| formula | space group | functional | optical dielectric constant (real part, 633 nm) | imaginary relative permittivity (2nk) at 633 nm |
|---|---|---|---|---|
| La2Pt5Si | Imm2 | r2SCAN meta-GGA | -4.9 | 18 |